SrNbNO2 [Ima2, No. 46] / PBEsol / lowest zone-centre optic mode frequency (negative when imaginary): -87.38 cm⁻¹
NbOsBi [F-43m, No. 216] / PET-OMat-S (machine-learned potential) / lowest zone-centre optic mode frequency (negative when imaginary): 152.1 cm⁻¹ / isotropic average of the lattice thermal conductivity tensor at 300 K: 12.23 W/mK / average lattice thermal conductivity of the isotopically pure crystal at 300 K: 12.27 W/mK
In7As6Sb [R3m, No. 160] / r2SCAN / lowest zone-centre optic mode frequency (negative when imaginary): 23.75 cm⁻¹ / isotropic average of the lattice thermal conductivity tensor at 300 K: 13.53 W/mK / 300 K lattice thermal conductivity (LTC) transverse to the c axis: 14.37 W/mK / c-axis lattice thermal conductivity at 300 K: 11.87 W/mK / average lattice thermal conductivity of the isotopically pure crystal at 300 K: 13.57 W/mK
NbCuNi6 [Cmmm, No. 65] / r2SCAN / lowest zone-centre optic mode frequency (negative when imaginary): 88.34 cm⁻¹
Sr2CoZnO2Se2 [P3m1, No. 156], -1.5% strain applied along the [11-20] axis / r2SCAN (remark: not the ground state) / lowest zone-centre optic mode frequency (negative when imaginary): 57.09 cm⁻¹
Al3B2As5 [R3m, No. 160], (10-10)-plane biaxial strain: -2.4% / PBEsol / lowest zone-centre optic mode frequency (negative when imaginary): 40.46 cm⁻¹
ScZrIn6 [P4/mmm, No. 123] / PBEsol / lowest zone-centre optic mode frequency (negative when imaginary): 67.84 cm⁻¹ / ab-plane electron-phonon resistivity at 300 K: 18.11 μΩ·cm / c-axis resistivity due to electron-phonon scattering at 300 K: 15.00 μΩ·cm / λep: 0.356 / electron mean free path at 300 K: 10.08 nm
PtPd2 [P-3m1, No. 164], (0001)-plane biaxial strain: +2% / HSE06 / lowest zone-centre optic mode frequency (negative when imaginary): 84.07 cm⁻¹